First-principles data

| formula | space group | theory | DMC cohesive energy [eV atom⁻¹] |
|---|---|---|---|
| baddeleyite-type ScOF | - | diffusion Monte Carlo on cohesion (with LDA's fixed nodes) | 6.54 |
| Ba2Ca(PO4)2 | C2/m | diffusion Monte Carlo on cohesion (with LDA's fixed nodes) | 5.72 |